Computed values

Br2 Cl2 In1 O1 Ta1 (space group C2) by r2SCAN+rVV10 → hole effective mass along [001] 0.35 mₑ, b-axis hole effective mass 4.8 mₑ, hole effective mass perpendicular to the bc plane 18 mₑ
Fe8 O16 Ti3 (space group P2/m) by r2SCAN+U → calculated density 4.58 g/cm3, E_hull (compound itself excluded from the hull) 121 meV atom⁻¹
Pd8Sn2Sb (space group Immm) by r²SCAN → formation energy per atom -0.45 eV atom⁻¹
Gd2S3-type Y2O3 (space group Pnma), +0.8% biaxial strain in the (001) plane by r²SCAN → energy relative to the unstrained structure 1.518 meV atom⁻¹, avg. in-plane stress (+ = tension) 2.369 GPa